Calculations on La6SiP2Te3 (C2/m) with r2SCAN+rVV10 yield a density of states at the Fermi energy of 0.39 per eV per atom.

Calculations on GaCr3CN (P-3m1) with r2SCAN meta-GGA yield a density of states at the Fermi energy of 0.44 per eV per atom.

Calculations on In2Au8Y (C2/m) with r2SCAN meta-GGA yield a density of states at the Fermi energy of 0.30 per eV per atom.

With r2SCAN meta-GGA, we obtain for RhTcLaSi2 (I-4m2) a density of states at the Fermi energy of 0.46 per eV per atom.

With r2SCAN meta-GGA, we obtain for InAg4Mg2 (P1) a density of states at the Fermi energy of 0.29 per eV per atom.

Calculations on IrRuV6 (Amm2) with r2SCAN meta-GGA yield a density of states at the Fermi energy of 0.57 per eV per atom.

With r2SCAN meta-GGA, we obtain for NiCrTi2 (P4/mmm) a density of states at the Fermi energy of 0.85 per eV per atom.

With r2SCAN+rVV10, we obtain for La6MnBi2 (P-62m) a density of states at the Fermi energy of 0.66 per eV per atom.

With r2SCAN meta-GGA, we obtain for In4Zn3MgCa2 (P-4m2) a density of states at the Fermi energy of 0.38 per eV per atom.

Calculations on In3Pd2Ba (Cmcm) with r2SCAN meta-GGA yield a density of states at the Fermi energy of 0.50 per eV per atom.

Calculations on In2AuBa6N (P2_1/c) with r2SCAN meta-GGA yield a density of states at the Fermi energy of 0.42 per eV per atom.

With r2SCAN meta-GGA, we obtain for Sn2NiCa (P2_1/m) a density of states at the Fermi energy of 0.42 per eV per atom.

Calculations on Zn4PtPdTi2 (P-4m2) with r2SCAN meta-GGA yield a density of states at the Fermi energy of 0.44 per eV per atom.

With r2SCAN meta-GGA, we obtain for PtRhSrSi2 (I-4m2) a density of states at the Fermi energy of 0.59 per eV per atom.

Calculations on RhZrSc (Cmcm) with r2SCAN meta-GGA yield a density of states at the Fermi energy of 0.68 per eV per atom.

With r2SCAN meta-GGA, we obtain for Pt2IrMg3La3 (P-62m) a density of states at the Fermi energy of 0.65 per eV per atom.